DFT results

According to PBEsol+U+V (U and V by linear response), Ni8Co3Ge(PO4)8 in P1 (element: Ni) has a largest atomic magnetic moment from PBEsol+U+V of 2.63 Bohr magnetons.